Simulation summary

| crystal | symmetry | theory | remark | result |
|---|---|---|---|---|
| MgPd14Sb | P4/mmm, No. 123 | r2SCAN | - | unit cell volume 244.5 Å³; number of formula units Z 1 |
| W2S2SeTe | P3m1, No. 156 | rev-vdW-DF2 | - | unit cell volume 121.3 Å³; number of formula units Z 1 |
| Cu3SbSe3 | Pnma | r2SCANh | - | unit cell volume 582.4 Å³; number of atoms in the cell 28 |
| CaCd2P2 | P-3m1, No. 164 | SevenNet-0 (machine-learned potential) | - | unit cell volume 114.3 Å³; number of atoms in the cell 5 |
| InP | - | PBEsol, at 300 K with vibrations, on the crystal relaxed again in that | - | unit cell volume (Z = 4) 204.3 Å³ |
| Sb2Te3 | Pnma, No. 62 | PET-OMat-S+D3(BJ) (machine-learned potential) | - | unit cell volume 636.1 Å³; number of formula units Z 4; volume per atom 31.81 Å³ |
| Cd4SSe2Te | Amm2, No. 38 | PBEsol | - | unit cell volume 458.5 Å³; number of atoms in the cell 16 |
| MgCu2HfTe4 | I-42m, No. 121 | r2SCAN | - | unit cell volume 477.3 Å³; number of formula units Z 2 |
| VRu5 | Cmmm, No. 65 | PBEsol | - | unit cell volume 160.0 Å³; number of formula units Z 2; volume per atom 13.33 Å³ |
| Pd5TlP | P4/mmm, No. 123 | r2SCAN | - | unit cell volume (7 atoms) 111.2 Å³ |
| Y3ScAl2N6 | C2, No. 5 | PBE | - | unit cell volume 296.1 Å³; number of formula units Z 2 |
| Zn5SnSe4Te2 | Pmm2 | PET-OMAD-S (machine-learned potential) | - | unit cell volume 256.5 Å³; number of formula units Z 1 |
| Cu2MgO4 | Fd-3m | r2SCAN | - | unit cell volume (56 atoms) 570.6 Å³ |
| RbNaZnO2 | C2/c | MACE-MPA-0 (machine-learned potential) | - | unit cell volume 331.1 Å³; number of formula units Z 4 |
| Na2PF | P3, No. 143 | PBEsol | - | unit cell volume 223.5 Å³; number of atoms in the cell 12 |
| Ti4RuPd | P4/mmm | PBEsol | - | unit cell volume 90.43 Å³; number of atoms in the cell 6 |
| Y6IrSe3S2 | C2/m, No. 12 | r2SCAN | - | unit cell volume 559.7 Å³; number of atoms in the cell 24; volume per atom 23.32 Å³ |
| CoPt | Pm-3m, No. 221 | LDA | - | unit cell volume (2 atoms) 25.49 Å³ |
| Ti3Zn2Ga | Cmmm, No. 65 | LDA | - | unit cell volume 173.4 Å³; number of atoms in the cell 12 |
| Mg6AgGa | Fmmm, No. 69 | PBEsol | - | unit cell volume (Z = 4) 651.4 Å³; volume per atom 20.36 Å³ |
| ZrAgSn2 | P4/mmm, No. 123 | HSE06 | - | unit cell volume 85.43 Å³; number of formula units Z 1 |
| K3SiTe3 | C2/m, No. 12 | r2SCAN+rVV10 | - | unit cell volume (Z = 4) 1024 Å³ |
| AgNCO | Cmcm, No. 63 | rVV10 | - | unit cell volume 242.3 Å³; number of atoms in the cell 16 |
| CsCl-type YRh | - | revTPSS | - | unit cell volume 39.22 Å³; number of formula units Z 1 |
| Co5Cu2Al7 | Cmmm, No. 65 | PET-OMat-S (machine-learned potential) | - | unit cell volume 337.8 Å³; number of formula units Z 2; volume per atom 12.06 Å³ |
| HfZnPN | R-3m, No. 166 | PBEsol | - | unit cell volume (hexagonal axes, Z = 6) 349.2 Å³; volume per atom 14.55 Å³ |
| KVO3 | Pbcm, No. 57 | r2SCAN | - | unit cell volume (Z = 4) 313.4 Å³; volume per atom 15.67 Å³ |
| MnTlAl2 | I4/mmm | PET-OMat-S (machine-learned potential) | not the ground state | unit cell volume (8 atoms) 137.5 Å³ |
| NaTlBa2Br6 | R3, No. 146 | r2SCAN | - | unit cell volume (hexagonal axes) 1201 Å³; number of atoms in the cell 30 |
| In4PSb2As | Pm | PBEsol | - | unit cell volume 244.0 Å³; number of formula units Z 1 |
| TlPbTiBr6 | P1, No. 1 | r2SCAN+U+rVV10 | - | unit cell volume 274.5 Å³; number of formula units Z 1 |
| γ-MgAgSb | - | r2SCAN | - | unit cell volume (Z = 4) 295.3 Å³ |